GGA-PBE predicts that GaScAlBN₄ (Aem2) has a unit cell volume of 327.8 Å³ and a number of atoms in the cell of 32.
r²SCAN predicts that the strontium titanium fluoride SrTiF₆ (I4/m) has a unit cell volume of 310.9 Å³, a number of atoms in the cell of 16 and a volume per atom of 19.43 Å³.